First-principles data

[DFT (r2SCAN)] K2PoO3 [P63]: magnetization M = 0.00 μ_B/atom
[PET-OMat-S (machine-learned potential)] Al2GaP2As [Cm]: elastic Debye temperature θD = 435.8 K
[DFT-PBEsol] ordered Sc0.5Al0.5N [P-4m2], (100) in-plane biaxial strain of +1.5%, no out-of-plane cell relaxation: harmonic mean of the directional hole effective masses = 1.904 m_e, ΔE vs. the undeformed cell = 6.541 meV/atom, avg. in-plane stress (+ = tension) = 5.737 GPa
[r2SCAN+rVV10] Zr2SiAs3 [P-4m2]: magnetization M = 0.00 μ_B/atom